hexagonal SrIn2As2 in P63/mmc was studied in r²SCAN, where its unit cell volume equals 285.1 Å³ and its number of formula units Z equals 2.
Within GGA-PBEsol, tetragonal NaMgAsO4 in I-4 is found to have a unit cell volume of 215.8 Å³ and a number of atoms in the cell of 14.
Within r²SCAN+U, tetragonal Mn7SiO12 in I41/acd is found to have a unit cell volume (160 atoms) of 1682 Å³.
Within r²SCAN+D4, tetragonal Ba2AgO4 in I4/mmm is found to have a cell volume V (14 atoms) of 223.9 Å³.
Within r²SCAN, cubic Sr2HfGeO6 in Fm-3m is found to have a unit cell volume (40 atoms) of 491.8 Å³ and a volume per atom of 12.29 Å³.
cubic ZnO in Pm-3m was studied in SevenNet-0 (machine-learned potential), where its cell volume V equals 19.46 Å³, its number of formula units Z equals 1 and its volume per atom equals 9.729 Å³.
RbMgAuS2 in Cmme was studied in WC, where its volume of the unit cell (20 atoms) equals 501.6 Å³.
Within r²SCAN, orthorhombic LaCo2Al10 in Cmcm is found to have a unit cell volume of 817.4 Å³ and a number of formula units Z of 4.